Simulation summary

r2SCAN+U, at the ground state's structure gives Sr2Sc2O5 (C2/m) an estimated EC − E_5d(Ce³⁺) of 0.52 eV.
r2SCAN+U, at the ground state's structure predicts that Al2Y2La2SrSiO12 (I41/acd) has an estimated EC − E_5d(Ce³⁺) of 0.24 eV.
PBEsol, at the ground state's structure predicts that Be2Y2CaP4ON10 (P4bm) has an estimated EC − E_5d(Ce³⁺) of 0.36 eV.
PBEsol, at the ground state's structure predicts that Ba3Y2F12 (P4/mbm) has an estimated EC − E_5d(Ce³⁺) of 1.03 eV.